DFT results

r2SCAN+rVV10 gives tetragonal Ti<sub>5</sub>Si<sub>4</sub>(001) on top of cubic RbH(100) (remark: this method failed a lab check: work of separation) an interfacial work of separation of 0.91 J m-2.